Computed values

formula	space group	functional	electron mobility from full matrix elements [cm²/(V s)]
tetragonal Al2CuAgTe4	I-4	full matrix elements in PBEsol, on HSE06's bands	1600